Calculated properties

LiV3O4 (space group No. 91); r2SCAN+U; volume of the conventional unit cell (Z = 4) 300.2 Å³
AgNi2Co3 (space group No. 123); EAM (force field) (remark: doubtful: it relaxed to a cell whose proportions differ from the given one's by over 8%); volume of the unit cell 72.78 Å³; number of atoms in the cell 6